We ran HSE06 with spin–orbit coupling on holes in Mg4P6ON12 in I-43m and found that its Seebeck coefficient S at T = 300 K and doping concentration 1e+18 cm⁻³ is 779 μV K⁻¹, its Seebeck coefficient S at T = 300 K and doping concentration 1e+19 cm⁻³ is 581 μV K⁻¹, its Seebeck coefficient S at T = 300 K and doping concentration 1e+20 cm⁻³ is 383 μV K⁻¹ and its Seebeck coefficient S at T = 300 K and doping concentration 1e+21 cm⁻³ is 188 μV K⁻¹.
We ran r²SCAN with spin–orbit coupling on holes in Mg2GeO4 in Fd-3m and found that its Seebeck coefficient S at T = 300 K and doping concentration 1e+18 cm⁻³ is 759 μV K⁻¹, its Seebeck coefficient S at T = 300 K and doping concentration 1e+19 cm⁻³ is 560 μV K⁻¹, its Seebeck coefficient S at T = 300 K and doping concentration 1e+20 cm⁻³ is 364 μV K⁻¹ and its Seebeck coefficient S at T = 300 K and doping concentration 1e+21 cm⁻³ is 176 μV K⁻¹.
We ran HSE06 with spin–orbit coupling on electrons in Rb2KInF6 in I4/m and found that its Seebeck coefficient S at T = 300 K and doping concentration 1e+18 cm⁻³ is -417 μV K⁻¹, its Seebeck coefficient S at T = 300 K and doping concentration 1e+19 cm⁻³ is -226 μV K⁻¹ and its Seebeck coefficient S at T = 300 K and doping concentration 1e+20 cm⁻³ is -75 μV K⁻¹.
We ran HSE06 on holes in Rb2LiDyBr6 in Fm-3m and found that its Seebeck coefficient S at T = 300 K and doping concentration 1e+18 cm⁻³ is 702 μV K⁻¹, its Seebeck coefficient S at T = 300 K and doping concentration 1e+19 cm⁻³ is 504 μV K⁻¹, its Seebeck coefficient S at T = 300 K and doping concentration 1e+20 cm⁻³ is 306 μV K⁻¹ and its Seebeck coefficient S at T = 300 K and doping concentration 1e+21 cm⁻³ is 115 μV K⁻¹.
We ran r²SCAN with spin–orbit coupling on holes in Ca2BiSbO6 in R3 and found that its Seebeck coefficient S at T = 300 K and doping concentration 1e+18 cm⁻³ is 716 μV K⁻¹, its Seebeck coefficient S at T = 300 K and doping concentration 1e+19 cm⁻³ is 518 μV K⁻¹, its Seebeck coefficient S at T = 300 K and doping concentration 1e+20 cm⁻³ is 320 μV K⁻¹ and its Seebeck coefficient S at T = 300 K and doping concentration 1e+21 cm⁻³ is 130 μV K⁻¹.
We ran HSE06 with spin–orbit coupling on holes in tetragonal Rb2TeBr6 in I4/m and found that its Seebeck coefficient S at T = 300 K and doping concentration 1e+18 cm⁻³ is 679 μV K⁻¹, its Seebeck coefficient S at T = 300 K and doping concentration 1e+19 cm⁻³ is 481 μV K⁻¹, its Seebeck coefficient S at T = 300 K and doping concentration 1e+20 cm⁻³ is 283 μV K⁻¹ and its Seebeck coefficient S at T = 300 K and doping concentration 1e+21 cm⁻³ is 92 μV K⁻¹.
When holes in tetragonal TlInTe2 in I4/mcm is calculated with r²SCAN with spin–orbit coupling (remark: The undoped crystal's own electrons and holes change the coefficient by 10 μV/K or more up to 10¹⁸ per cm³ at 600 K and up to 10¹⁹ at 900 K, and the second set's often at heavier doping and lower temperature too. Those values hang on the gap, and on giving electrons and holes the same relaxation time. r2SCAN usually makes a gap too narrow. HSE06 gives these bands a gap of 0.84 eV), the Seebeck coefficient S at T = 300 K and doping concentration 1e+18 cm⁻³ is 408 μV K⁻¹, the Seebeck coefficient S at T = 300 K and doping concentration 1e+19 cm⁻³ is 216 μV K⁻¹, the Seebeck coefficient S at T = 300 K and doping concentration 1e+20 cm⁻³ is 69 μV K⁻¹ and the Seebeck coefficient S at T = 300 K and doping concentration 1e+21 cm⁻³ is 36 μV K⁻¹.
When holes in Ba2Cu2O5 in Pna2_1 is calculated with r²SCAN with spin–orbit coupling (remark: The undoped crystal's own electrons and holes change the coefficient by 10 μV/K or more up to 10¹⁹ per cm³ at 900 K, and the second set's often at heavier doping and lower temperature too. Those values, of which some even have their sign reversed, hang on the gap, and on giving electrons and holes the same relaxation time. r2SCAN usually makes a gap too narrow; The holes are so heavy that they may hop rather than move in bands, which the calculation assumes), the Seebeck coefficient S at T = 300 K and doping concentration 1e+18 cm⁻³ is 794 μV K⁻¹, the Seebeck coefficient S at T = 300 K and doping concentration 1e+19 cm⁻³ is 596 μV K⁻¹, the Seebeck coefficient S at T = 300 K and doping concentration 1e+20 cm⁻³ is 397 μV K⁻¹ and the Seebeck coefficient S at T = 300 K and doping concentration 1e+21 cm⁻³ is 197 μV K⁻¹.
When holes in NaBaIrH6 in F-43m is calculated with HSE06 with spin–orbit coupling (remark: The holes are so heavy that they may hop rather than move in bands, which the calculation assumes), the Seebeck coefficient S at T = 300 K and doping concentration 1e+18 cm⁻³ is 810 μV K⁻¹, the Seebeck coefficient S at T = 300 K and doping concentration 1e+19 cm⁻³ is 612 μV K⁻¹, the Seebeck coefficient S at T = 300 K and doping concentration 1e+20 cm⁻³ is 414 μV K⁻¹ and the Seebeck coefficient S at T = 300 K and doping concentration 1e+21 cm⁻³ is 215 μV K⁻¹.
We ran HSE06 with spin–orbit coupling on electrons in Cu2CdGeSe4 in Pc and found that its Seebeck coefficient S at T = 300 K and doping concentration 1e+18 cm⁻³ is -212 μV K⁻¹, its Seebeck coefficient S at T = 300 K and doping concentration 1e+19 cm⁻³ is -72 μV K⁻¹ and its Seebeck coefficient S at T = 300 K and doping concentration 1e+20 cm⁻³ is -31 μV K⁻¹.
When electrons in Sr3Hf2TiO9 in P-3m1 is calculated with HSE06 with spin–orbit coupling, the Seebeck coefficient S at T = 300 K and doping concentration 1e+18 cm⁻³ is -563 μV K⁻¹, the Seebeck coefficient S at T = 300 K and doping concentration 1e+19 cm⁻³ is -367 μV K⁻¹, the Seebeck coefficient S at T = 300 K and doping concentration 1e+20 cm⁻³ is -188 μV K⁻¹ and the Seebeck coefficient S at T = 300 K and doping concentration 1e+21 cm⁻³ is -76 μV K⁻¹.
When electrons in B3 BeSe is calculated with r²SCAN with spin–orbit coupling, the Seebeck coefficient S at T = 300 K and doping concentration 1e+18 cm⁻³ is -468 μV K⁻¹, the Seebeck coefficient S at T = 300 K and doping concentration 1e+19 cm⁻³ is -273 μV K⁻¹, the Seebeck coefficient S at T = 300 K and doping concentration 1e+20 cm⁻³ is -105 μV K⁻¹ and the Seebeck coefficient S at T = 300 K and doping concentration 1e+21 cm⁻³ is -26 μV K⁻¹.
When holes in SrTi2O5 in C2 is calculated with r²SCAN with spin–orbit coupling, the Seebeck coefficient S at T = 300 K and doping concentration 1e+18 cm⁻³ is 689 μV K⁻¹, the Seebeck coefficient S at T = 300 K and doping concentration 1e+19 cm⁻³ is 491 μV K⁻¹, the Seebeck coefficient S at T = 300 K and doping concentration 1e+20 cm⁻³ is 292 μV K⁻¹ and the Seebeck coefficient S at T = 300 K and doping concentration 1e+21 cm⁻³ is 90 μV K⁻¹.
We ran r²SCAN with spin–orbit coupling on electrons in BaWO4 in Cmcm and found that its Seebeck coefficient S at T = 300 K and doping concentration 1e+18 cm⁻³ is -460 μV K⁻¹, its Seebeck coefficient S at T = 300 K and doping concentration 1e+19 cm⁻³ is -267 μV K⁻¹, its Seebeck coefficient S at T = 300 K and doping concentration 1e+20 cm⁻³ is -109 μV K⁻¹ and its Seebeck coefficient S at T = 300 K and doping concentration 1e+21 cm⁻³ is -65 μV K⁻¹.
When holes in BaBi2O4 in R-3m is calculated with HSE06 with spin–orbit coupling, the Seebeck coefficient S at T = 300 K and doping concentration 1e+18 cm⁻³ is 600 μV K⁻¹, the Seebeck coefficient S at T = 300 K and doping concentration 1e+19 cm⁻³ is 402 μV K⁻¹, the Seebeck coefficient S at T = 300 K and doping concentration 1e+20 cm⁻³ is 205 μV K⁻¹ and the Seebeck coefficient S at T = 300 K and doping concentration 1e+21 cm⁻³ is 60 μV K⁻¹.
When electrons in AgCu2TaS4 in P-42m is calculated with HSE06 with spin–orbit coupling, the Seebeck coefficient S at T = 300 K and doping concentration 1e+18 cm⁻³ is -528 μV K⁻¹, the Seebeck coefficient S at T = 300 K and doping concentration 1e+19 cm⁻³ is -332 μV K⁻¹, the Seebeck coefficient S at T = 300 K and doping concentration 1e+20 cm⁻³ is -157 μV K⁻¹ and the Seebeck coefficient S at T = 300 K and doping concentration 1e+21 cm⁻³ is -82 μV K⁻¹.
We ran HSE06 with spin–orbit coupling on holes in Sn4GeSe5 in I4 and found that its Seebeck coefficient S at T = 300 K and doping concentration 1e+18 cm⁻³ is 418 μV K⁻¹, its Seebeck coefficient S at T = 300 K and doping concentration 1e+19 cm⁻³ is 226 μV K⁻¹, its Seebeck coefficient S at T = 300 K and doping concentration 1e+20 cm⁻³ is 86 μV K⁻¹ and its Seebeck coefficient S at T = 300 K and doping concentration 1e+21 cm⁻³ is 39 μV K⁻¹.
When holes in Zr3Pt4Sb4 in I-42m is calculated with HSE06 with spin–orbit coupling, the Seebeck coefficient S at T = 300 K and doping concentration 1e+18 cm⁻³ is 515 μV K⁻¹, the Seebeck coefficient S at T = 300 K and doping concentration 1e+19 cm⁻³ is 325 μV K⁻¹, the Seebeck coefficient S at T = 300 K and doping concentration 1e+20 cm⁻³ is 170 μV K⁻¹ and the Seebeck coefficient S at T = 300 K and doping concentration 1e+21 cm⁻³ is 54 μV K⁻¹.
When holes in InF3 in Pm-3m is calculated with r²SCAN with spin–orbit coupling, the Seebeck coefficient S at T = 300 K and doping concentration 1e+18 cm⁻³ is 849 μV K⁻¹, the Seebeck coefficient S at T = 300 K and doping concentration 1e+19 cm⁻³ is 650 μV K⁻¹, the Seebeck coefficient S at T = 300 K and doping concentration 1e+20 cm⁻³ is 452 μV K⁻¹ and the Seebeck coefficient S at T = 300 K and doping concentration 1e+21 cm⁻³ is 254 μV K⁻¹.
When holes in BaLa2O4 in Fd-3m is calculated with HSE06 with spin–orbit coupling, the Seebeck coefficient S at T = 300 K and doping concentration 1e+18 cm⁻³ is 680 μV K⁻¹, the Seebeck coefficient S at T = 300 K and doping concentration 1e+19 cm⁻³ is 483 μV K⁻¹, the Seebeck coefficient S at T = 300 K and doping concentration 1e+20 cm⁻³ is 296 μV K⁻¹ and the Seebeck coefficient S at T = 300 K and doping concentration 1e+21 cm⁻³ is 142 μV K⁻¹.
When electrons in Y6WO12 in R-3 is calculated with r²SCAN with spin–orbit coupling (remark: The electrons are so heavy that they may hop rather than move in bands, which the calculation assumes), the Seebeck coefficient S at T = 300 K and doping concentration 1e+18 cm⁻³ is -747 μV K⁻¹, the Seebeck coefficient S at T = 300 K and doping concentration 1e+19 cm⁻³ is -548 μV K⁻¹, the Seebeck coefficient S at T = 300 K and doping concentration 1e+20 cm⁻³ is -349 μV K⁻¹ and the Seebeck coefficient S at T = 300 K and doping concentration 1e+21 cm⁻³ is -142 μV K⁻¹.
We ran HSE06 with spin–orbit coupling on holes in Sr2YTaO6 in I4/m and found that its Seebeck coefficient S at T = 300 K and doping concentration 1e+18 cm⁻³ is 821 μV K⁻¹, its Seebeck coefficient S at T = 300 K and doping concentration 1e+19 cm⁻³ is 622 μV K⁻¹, its Seebeck coefficient S at T = 300 K and doping concentration 1e+20 cm⁻³ is 424 μV K⁻¹ and its Seebeck coefficient S at T = 300 K and doping concentration 1e+21 cm⁻³ is 228 μV K⁻¹.
We ran HSE06 with spin–orbit coupling on electrons in YMgAl in P-62m and found that its Seebeck coefficient S at T = 300 K and doping concentration 1e+18 cm⁻³ is -10 μV K⁻¹, its Seebeck coefficient S at T = 300 K and doping concentration 1e+19 cm⁻³ is -10 μV K⁻¹, its Seebeck coefficient S at T = 300 K and doping concentration 1e+20 cm⁻³ is -10 μV K⁻¹ and its Seebeck coefficient S at T = 300 K and doping concentration 1e+21 cm⁻³ is -17 μV K⁻¹.
When electrons in AlSnSe2 in I4/mcm is calculated with HSE06 with spin–orbit coupling, the Seebeck coefficient S at T = 300 K and doping concentration 1e+18 cm⁻³ is -3 μV K⁻¹, the Seebeck coefficient S at T = 300 K and doping concentration 1e+19 cm⁻³ is -3 μV K⁻¹, the Seebeck coefficient S at T = 300 K and doping concentration 1e+20 cm⁻³ is -2 μV K⁻¹ and the Seebeck coefficient S at T = 300 K and doping concentration 1e+21 cm⁻³ is -2 μV K⁻¹.